First-principles data

* GeSb4As3 [R3m]: DFT (r2SCAN) unit cell volume (hexagonal axes, 24 atoms) 641.0 Å³
* TaVCSi [R3m, No. 160]: DFT (LDA) unit cell volume (hexagonal axes, 12 atoms) 149.2 Å³
* half-Heusler NiTiSi: DFT (LDA) unit cell volume (Z = 4) 163.8 Å³
* LuNiIn2 [Cmcm]: SevenNet-l3i5 (machine-learned potential) (remark: doubtful: it relaxed to a cell whose proportions differ from the given one's by over 8%) unit cell volume 325.6 Å³, number of atoms in the cell 16
* InBiTe2 [Fd-3m, No. 227]: DFT (r2SCAN) unit cell volume (Z = 16) 2153 Å³, volume per atom 33.64 Å³
* Fe3AlInSi3 [P-1]: SevenNet-0 (machine-learned potential) unit cell volume 209.2 Å³, number of formula units Z 2
* O3-type CrNaS2: DFT (r2SCAN) unit cell volume (hexagonal axes, 12 atoms) 213.4 Å³
* Zn3CdS4 [Amm2, No. 38]: PET-MAD-S 1.6 (machine-learned potential) unit cell volume 335.2 Å³, number of formula units Z 2
* zinc-blende AlP: DFT (LDA) unit cell volume 160.7 Å³, number of formula units Z 4
* InPdIrMg [F-43m, No. 216]: DFT (r2SCAN) unit cell volume (16 atoms) 257.9 Å³
* ZnGeN2 [P-4m2, No. 115]: hybrid DFT (HSE06) unit cell volume 45.16 Å³, number of formula units Z 1
* Ti7AcBaRb31O32 [P1, No. 1]: r2SCANh unit cell volume 1572 Å³, number of atoms in the cell 72